Compound  Space group  Functional  Energy required to separate the solid into free neutral atoms [eV/atom]
NaSc(SeO3)2  Pnma  r2SCAN  4.58